DFT results

Formula  Space group  Theory  Result
Sr-Ir-Sn compound SrIr2Sn2  I4/mmm, tetragonal  r2SCAN meta-GGA  average imaginary part of the interband relative permittivity (800–2500 nm) 22
La-Co-Ga compound La2Co5Ga4  Fmmm, orthorhombic  r2SCAN meta-GGA  magnetisation μ_0M 0.22 T; spin polarization of the density of states at the Fermi level 12 %
Hf2Ge  I4/mcm  r2SCAN+SOC  volume per atom 19.2 Å^3/atom
MnGeAs2  I-42d  DFT (PBEsol)  local spin moment on Mn 3.55 μ_B